DFT results

Q: What does CAM-B3LYP give for RbMgH2F [No. 123]?
A: The theoretical minimum direct band gap is 8.236 eV, the Hill shear modulus is 36.27 GPa, the Hill Young's modulus EH is 86.52 GPa, the elastic tensor component C11 is 69.92 GPa, the elastic tensor component C12 is 28.48 GPa and the elastic tensor component C13 is 31.78 GPa.

Q: What does HSE give for yttrium monoaluminate (YAlO3) [No. 167] (-1.2% (0001) biaxial strain)?
A: The theoretical minimum direct band gap is 6.932 eV, the energy difference ΔE with respect to the unstrained lattice is 5.066 meV/atom and the mean in-plane stress σ∥ (positive = tensile) is -6.507 GPa.

Task: estimate the HSE result for CsBaBr3 [Pnma] (on the lattice of CsPbBr3).
Answer: theoretical minimum direct band gap 5.579 eV

Task: estimate the TASK result for a (11-20)-oriented Ce2N2Se surface [No. 164] (5.8 Å thick film).
Answer: theoretical minimum direct band gap 1.502 eV

Q: What does HSE12 give for Ga2BAs3 [No. 119] (+1.5% (001) biaxial strain)?
A: The theoretical minimum direct band gap is 1.536 eV.

Task: estimate the HISS result for Ge4SeTe3 [Cmmm].
Answer: theoretical minimum direct band gap 0.263 eV

Q: What does HSE give for Be2Zn3S2Se3 [No. 160]?
A: The theoretical minimum direct band gap is 3.205 eV.

Q: What does GGA-PBEsol give for a (1 1 0)-oriented CsClF surface [No. 139] (6.0 Å thick film)?
A: The theoretical minimum direct band gap is 3.196 eV.